Simulation summary

With MACE-MPA-0+D3(BJ) (machine-learned potential), we obtain for HfSiO4 (space group F-43m, No. 216) a unit cell volume (Z = 4) of 558.2 Å³.

With DFT (r2SCAN), we obtain for CrVF6 (space group R-3) a unit cell volume (hexagonal axes, 24 atoms) of 286.8 Å³.